Task: estimate the DFT-r2SCAN result for Ag2ScCa2 (#127).
Answer: ε1 at 633 nm -9.8 and imaginary relative permittivity (2nk) at 633 nm 14